triclinic PdS6I2 (P-1) | r2SCAN+rVV10 | hole mass 4° off the a-axis: 0.54 m₀ | valence-band hole effective mass at an angle of 6° to c: 3.5 m₀ | hole effective mass at 7° from the normal to the ac plane: 5.6 m₀
tetragonal PbSr4Te5 (I4/mmm) | SevenNet-l3i5 (machine-learned potential) | shear modulus (VRH average): 15.74 GPa | E_Hill: 40.57 GPa | stiffness matrix element C11: 52.08 GPa | stiffness matrix element C12: 29.98 GPa | stiffness matrix element C13: 13.44 GPa | stiffness matrix element C33: 69.58 GPa